{"formula": "Ba3VPO8", "sg": "R-3m", "case": "random alloy", "xc": "DFT-r2SCAN", "ΔH_f [eV/atom]": -3.15}
{"formula": "Li2PbCuF8", "sg": "Cmmm", "xc": "DFT-r2SCAN", "ΔH_f [eV/atom]": -2.38}
{"formula": "Ta2Sn2PtS10", "sg": "P-3m1", "xc": "HSE06+D3(BJ)", "remark": "doubtful: it includes the strain energy of another functional's geometry", "ΔH_f [eV/atom]": -0.77}
{"formula": "2H-NbTe2", "sg": "P63/mmc", "xc": "PET-OMat-S (machine-learned potential)", "remark": "doubtful: it includes the strain energy of another functional's geometry", "ΔH_f [eV/atom]": -0.44}
{"formula": "Bi2S", "sg": "P-3m1", "xc": "r2SCAN+D4", "ΔH_f [eV/atom]": -0.21}
{"formula": "LaSr2F8", "sg": "Immm", "xc": "DFT-HSE06", "remark": "doubtful: it includes the strain energy of another functional's geometry", "ΔH_f [eV/atom]": -3.62}
{"formula": "Mo2TaO6", "sg": "P4_2nm", "xc": "r2SCAN+U", "ΔH_f [eV/atom]": -2.48}
{"formula": "Lu2Sr2O5", "sg": "P2_1/m", "xc": "DFT-r2SCAN", "ΔH_f [eV/atom]": -3.45}
{"formula": "GaBa2LiS4", "sg": "P2_1/m", "xc": "r2SCAN+rVV10", "ΔH_f [eV/atom]": -1.85}
{"formula": "SrScMg2In4", "sg": "R-3m", "xc": "DFT-r2SCAN", "ΔH_f [eV/atom]": -0.35}
{"formula": "TiAg3RbSe4", "sg": "P-43m", "xc": "r2SCAN+rVV10", "ΔH_f [eV/atom]": -0.74}
{"formula": "LaNiRhSnAs", "sg": "P4/nmm", "xc": "DFT-r2SCAN", "ΔH_f [eV/atom]": -0.87}
{"formula": "BeGaAsTe", "sg": "P3m1", "xc": "r2SCAN+rVV10", "ΔH_f [eV/atom]": -0.42}
{"formula": "GaMn2Li", "sg": "F-43m", "xc": "DFT-r2SCAN", "ΔH_f [eV/atom]": -0.21}
{"formula": "CaNi47Cu16", "sg": "I4/mmm", "xc": "DFT-r2SCAN", "ΔH_f [eV/atom]": 0.08}
{"formula": "Mn2MgO3", "sg": "C2/m", "xc": "optPBE-vdW", "remark": "doubtful: it includes the strain energy of another functional's geometry", "ΔH_f [eV/atom]": -1.96}